{"formula": "ordered GaP0.8As0.2", "sg": "R3m, No. 160", "xc": "GFN1-xTB (tight binding)", "min. optical phonon freq. at Γ (imag. as negative) [cm^-1]": 44.82}
{"formula": "TaPd2Pt", "sg": "P4/mmm", "case": "on the lattice of VPd2Pt", "xc": "DFT-r2SCAN", "min. optical phonon freq. at Γ (imag. as negative) [cm^-1]": 120.4}
{"formula": "NbTa2AsP2", "sg": "Amm2, No. 38", "case": "uniaxially strained by -2% along [001]", "xc": "DFT-r2SCAN", "min. optical phonon freq. at Γ (imag. as negative) [cm^-1]": 136.7}
{"formula": "HfSr2S4", "sg": "Pbam, No. 55", "xc": "DFT-PBEsol", "min. optical phonon freq. at Γ (imag. as negative) [cm^-1]": 21.98, "average ε∞": 6.267, "orientation-averaged phonon thermal conductivity at 300 K [W/mK]": 2.449, "isotropic average of the lattice thermal conductivity tensor at 300 K in the absence of isotopic disorder [W/mK]": 2.456, "directionally averaged long-wavelength refractive index": 2.503}